Calculated properties

CH6BeBr3P in Pc / r²SCAN+rVV10 / E_f -0.49 eV atom⁻¹